Within r²SCAN+U, Cu2GaF6 (No. 58) is found to have a Ga quadrupolar coupling magnitude of 8.52 MHz and a highest NQR transition frequency for Ga of 4.29 MHz. Within PBEsol, TiRhPt (P63/mmc) (remark: without LO-TO splitting) is found to have a top zone-centre optical mode of 243 cm⁻¹. CaPdPt3B (No. 191) was studied in r2SCAN, where its Vzz(Pd) equals -5.47 ×10²¹ V/m², its ηQ(Pd) equals 0.00, its Pd quadrupolar coupling magnitude equals 87.3 MHz, its highest NQR transition frequency for Pd equals 26.2 MHz and its ηQ(B) equals 0.00. Within PBEsol, TiWTaC3 (No. 156) is found to have a lowest ω_opt(Γ) (< 0 if imaginary) of 95.45 cm⁻¹. BaSrMgAsP (No. 36) was studied in r²SCAN + SOC, where its split-off energy Δso equals 0.17 eV, its spin-orbit-induced spin splitting in the valence band equals 22 meV, its valence-band spin-splitting coefficient α equals 0.54 eV Å and its conduction-band spin splitting Δc equals 0.00 meV. Mg5TeSe3S (No. 156) was studied in r2SCAN, where its density ρ equals 4.10 g/cm3, its ΔE vs. competing phases equals 57 meV atom⁻¹ and its cohesive energy (E_coh) equals 3.51 eV per atom. Within PBEsol, Ba3Sb2O8 (No. 166) (+2.4% (0001) biaxial strain) (remark: without LO-TO splitting) is found to have a top zone-centre optical mode of 753 cm⁻¹. Within r2SCAN, Rh3Ir7 (C2/m) is found to have an interband ε2 averaged over 800–2500 nm of 59. Within r2SCAN, Mg8Sb (No. 139) is found to have a 11 component of the elastic stiffness tensor in Voigt notation of 63.5 GPa, a 12 component of the elastic stiffness tensor in Voigt notation of 29.0 GPa, a 13 component of the elastic stiffness tensor in Voigt notation of 33.9 GPa, a 33 component of the elastic stiffness tensor in Voigt notation of 56.1 GPa, a 44 component of the elastic stiffness tensor in Voigt notation of 25.2 GPa and a 66 component of the elastic stiffness tensor in Voigt notation of 7.4 GPa. Ga5Al (No. 65) was studied in r2SCAN, where its D(EF) equals 0.33 per eV per atom. YInSe3 (No. 160) was studied in r²SCAN + SOC, where its split-off energy Δso equals 0.37 eV, its spin-orbit-induced spin splitting in the valence band equals 0.00 meV, its conduction-band spin splitting Δc equals 10 meV and its linear spin-splitting coefficient of the conduction band equals 0.38 eV Å. Within r²SCAN with HSE06 band edges, Li on Mg's site in beta-MgMoO4 (C2/m) (site 4g at 0 0.18 0, in the growth that favours it most) is found to have an energy of formation for net charge 0 with the electron chemical potential at the VBM of 1.85 eV and an energy of formation for net charge -1 with the electron chemical potential at the VBM of 3.23 eV. Mg2Rh3In2 (No. 166) was studied in r2SCAN, where its dNN(Mg–Rh) equals 2.66 Å and its dNN(Rh–In) equals 2.66 Å. Within r2SCAN, the (0001) surface of SrBi2O6 (P-31m) is found to have a surface ionization potential (IP) of 5.60 eV. Ca2ErUO6 (No. 146) was studied in r²SCAN+U, where its E(VB) − E(VB−1) in the spin channel of the valence-band maximum equals 1.37 eV and its energy distance to the opposite-spin VBM equals 1.27 eV. LiSnAs (No. 166) was studied in r²SCAN+rVV10, where its Fermi-level density of states g(EF) in the presence of SOC equals 0.03 per eV per atom.